Simulation summary

formula	symmetry	theory	ΔEf [eV per atom]
VMoS4	Amm2	rVV10	-0.96
IrPd3Al4	R3	r²SCAN	-0.91